Computed values

r²SCAN run on ordered Pd₃Ga₀.₅Al₀.₅ [Cmmm] finished: resistivity times mean free path along worst axis = 14.7 ×10⁻¹⁶ Ω m²
r2SCAN+U run on PbMn₃(BO₃)₄ [R32] finished: magnetisation = 0.63 T, spin polarisation at Fermi level = 100 %
r²SCAN run on Y4P3S [I4/mmm] finished: permittivity at 633 nm (ε1) = 7.9, permittivity at 633 nm (ε2) = 4.8
SevenNet-l3i5+D3(BJ) (machine-learned potential) run on NaGaSbH [P3m1] finished: lowest optical phonon at the zone centre (negative if imaginary) = 90.22 cm⁻¹